* NbPd₄In (C2/m): r2SCAN meta-GGA absorption cross section per unit volume of a small sphere in water from 400 to 700 nm 11 μm²/μm³, absorption cross section per unit volume of a small sphere in water from 700 to 1350 nm 5.0 μm²/μm³
* AgCuAs₂Se₄ (Fmm2): r²SCAN+rVV10 absorption cross section per unit volume of a small sphere in water from 400 to 700 nm 20 μm²/μm³, absorption cross section per unit volume of a small sphere in water from 700 to 1350 nm 4.2 μm²/μm³
* Zr₃Ru₂Rh (P4/mmm): r2SCAN meta-GGA absorption cross section per unit volume of a small sphere in water from 400 to 700 nm 12 μm²/μm³, absorption cross section per unit volume of a small sphere in water from 700 to 1350 nm 5.6 μm²/μm³
* Ti₃Sn (I4/mmm): r2SCAN meta-GGA absorption cross section per unit volume of a small sphere in water from 400 to 700 nm 15 μm²/μm³, absorption cross section per unit volume of a small sphere in water from 700 to 1350 nm 4.3 μm²/μm³
* Ta6VOs (I4/mmm): r2SCAN meta-GGA absorption cross section per unit volume of a small sphere in water from 400 to 700 nm 12 μm²/μm³, absorption cross section per unit volume of a small sphere in water from 700 to 1350 nm 4.9 μm²/μm³
* HfAgAu (I4mm): r2SCAN meta-GGA absorption cross section per unit volume of a small sphere in water from 400 to 700 nm 13 μm²/μm³, absorption cross section per unit volume of a small sphere in water from 700 to 1350 nm 5.3 μm²/μm³
* SrPd₃Si (Imma): r2SCAN meta-GGA absorption cross section per unit volume of a small sphere in water from 400 to 700 nm 18 μm²/μm³, absorption cross section per unit volume of a small sphere in water from 700 to 1350 nm 7.9 μm²/μm³
* LaPd₂PtSi (I4mm): r2SCAN meta-GGA absorption cross section per unit volume of a small sphere in water from 400 to 700 nm 16 μm²/μm³, absorption cross section per unit volume of a small sphere in water from 700 to 1350 nm 6.3 μm²/μm³
* HfGe (Cmcm): r2SCAN meta-GGA absorption cross section per unit volume of a small sphere in water from 400 to 700 nm 14 μm²/μm³, absorption cross section per unit volume of a small sphere in water from 700 to 1350 nm 5.3 μm²/μm³
* Sc₂NiAg (P4/mmm): r2SCAN meta-GGA absorption cross section per unit volume of a small sphere in water from 400 to 700 nm 23 μm²/μm³, absorption cross section per unit volume of a small sphere in water from 700 to 1350 nm 9.5 μm²/μm³
* Ca₂TlN (Cmcm): r2SCAN meta-GGA absorption cross section per unit volume of a small sphere in water from 400 to 700 nm 26 μm²/μm³, absorption cross section per unit volume of a small sphere in water from 700 to 1350 nm 4.3 μm²/μm³
* D022 VPd3 (I4/mmm): r2SCAN meta-GGA absorption cross section per unit volume of a small sphere in water from 400 to 700 nm 11 μm²/μm³, absorption cross section per unit volume of a small sphere in water from 700 to 1350 nm 3.5 μm²/μm³
* HfZr₃N₄ (R-3m): r2SCAN meta-GGA absorption cross section per unit volume of a small sphere in water from 400 to 700 nm 71 μm²/μm³, absorption cross section per unit volume of a small sphere in water from 700 to 1350 nm 0.54 μm²/μm³
* Sc₅Ni₄Ru (P4/mmm): r2SCAN meta-GGA absorption cross section per unit volume of a small sphere in water from 400 to 700 nm 19 μm²/μm³, absorption cross section per unit volume of a small sphere in water from 700 to 1350 nm 7.9 μm²/μm³
* Fr₂Hg₃Po₂ (C2/m): r²SCAN+rVV10 absorption cross section per unit volume of a small sphere in water from 400 to 700 nm 13 μm²/μm³, absorption cross section per unit volume of a small sphere in water from 700 to 1350 nm 3.3 μm²/μm³
* Y₄RuCu₂Zn (R-3m): r2SCAN meta-GGA absorption cross section per unit volume of a small sphere in water from 400 to 700 nm 22 μm²/μm³, absorption cross section per unit volume of a small sphere in water from 700 to 1350 nm 8.5 μm²/μm³